DFT results

Ti4RhC2S (space group P-6m2); r2SCAN; S quadrupolar coupling constant CQ (absolute value) 4.87 MHz; highest S NQR frequency 2.43 MHz
Mn2V3O8 (space group C2/m), Fe substituting for Mn, 1 in 4; r2SCAN; substitution energy E_sub 1.65 eV
Yb2MgSi2 (space group P4/mbm); r2SCAN; CIE L* 70; a* value -2; b* coordinate in CIELAB colour space -3; C* 3
Y4Ti3GeO14 (space group R-3m), Al on Ge's site; r2SCAN with HSE06 band edges (remark: further charges may be stable); transition level ε(+2/-1) measured from the VBM 0.85 eV; transition level ε(+2/-1) measured down from the CBM 3.64 eV
(10-11) BaSn3 surface (space group P6_3/mmc), top layer 2 Sn, then Ba; r2SCAN; average surface stress (fxx + fyy)/2 (positive in tension) 0.6 N/m
NbRu5Si4 (space group P4/mmm); PET-OMat-S (machine-learned potential); GH 87.12 GPa; E_VRH 232.8 GPa; elastic constant C11 433.6 GPa; elastic constant C12 120.2 GPa; elastic constant C13 167.7 GPa; elastic constant C33 351.6 GPa
SrSi (space group Cmcm); r2SCAN; average Bader volume of Sr 21.6 Å³; average Bader volume of Si 34.1 Å³
CaGe2F6 (space group C2/c); r2SCAN; wavenumber of the most intense infrared band 455 cm^-1; maximum IR mode intensity 607 km/mol; infrared intensity sum 2536 km/mol; wavenumber of the highest-lying longitudinal polar phonon 607 cm^-1